First-principles data

| formula | symmetry | case | theory | lowest zone-center optical phonon frequency (negative if imaginary) [cm⁻¹] |
|---|---|---|---|---|
| Cr2InGaO8 | Imm2 | on the lattice of Mo2InGaO8 | SevenNet-l3i5 (machine-learned potential) | -178.3 |